Computed values

## In2Ga2PSb3 in No. 156
r²SCAN results
unit cell volume: 238.2 Å³
number of formula units Z: 1
volume per atom: 29.78 Å³

## FeZn in I4/mmm
r²SCAN results
unit cell volume: 201.4 Å³
number of atoms in the cell: 16

## thallium mercury iodide TlHgI3 in No. 62
r²SCAN+rVV10 results
unit cell volume: 761.0 Å³
number of atoms in the cell: 20

## In2Al2NP3 in No. 156
PBEsol results
unit cell volume (Z = 1): 162.3 Å³
volume per atom: 20.29 Å³

## Ca5Pb2S2I10 in No. 156
r²SCAN+rVV10 results
unit cell volume: 695.0 Å³
number of formula units Z: 1
volume per atom: 36.58 Å³

## CdSn4S2Se3 in No. 160
r²SCAN results
unit cell volume (hexagonal axes): 1050 Å³
number of formula units Z: 3

## Lu2S3 in R-3
PET-MAD-S 1.6 (machine-learned potential) results
unit cell volume (hexagonal axes): 735.3 Å³
number of atoms in the cell: 30
volume per atom: 24.51 Å³

## O2-type LCO
PBEsol results
unit cell volume: 63.83 Å³
number of formula units Z: 2